DFT results

Within DFT (r2SCAN), Ir5Cr [Cmmm, orthorhombic] is found to have an occupation n_3d per Cr atom of 5.0, a barycentre of the filled part of the Cr 3d band referenced to the Fermi energy of -2.48 eV, an occupation n_5d per Ir atom of 7.8 and a barycentre of the filled part of the Ir 5d band referenced to the Fermi energy of -3.79 eV.